DFT results

[r2SCAN+rVV10] GaSY2 (space group Cmcm): total magnetic moment = 0.00 μB/formula unit
[r2SCAN+rVV10] NaNbB2O6 (space group Cc): total magnetic moment = 0.00 μB/formula unit
[r2SCAN meta-GGA] phoenicochroite (CrO5Pb2): total magnetic moment = 0.00 μB/formula unit
[r2SCAN meta-GGA] Li3Nb3Mo4B20 (space group Imm2): total magnetic moment = 0.00 μB/formula unit
[r2SCAN+rVV10] F6PdTl2 (space group Fm-3m): total magnetic moment = 0.00 μB/formula unit
[r2SCAN meta-GGA] Cu2AuSn (space group Pmmn): total magnetic moment = 0.00 μB/formula unit
[r2SCAN meta-GGA] La3O10Tc2 (space group C2/m): total magnetic moment = 0.00 μB/formula unit
[DFT (PBEsol)] Na2MgSiS4 (space group Pmn21): total magnetic moment = 0.00 μB/formula unit
[r2SCAN meta-GGA] Cs2IrO4Pd (space group C2/m): total magnetic moment = 0.00 μB/formula unit
[r2SCAN meta-GGA] Ba2CeO6Sn (space group I4/m): total magnetic moment = 0.00 μB/formula unit
[r2SCAN+U+rVV10] BiCoMn2O6 (space group Pc): total magnetic moment = 0.00 μB/formula unit
[r2SCAN meta-GGA] B2NdPt3 (space group P6/mmm) (remark: 4f moments left out; the magnetic order is undecided): total magnetic moment = 0.30 μB/formula unit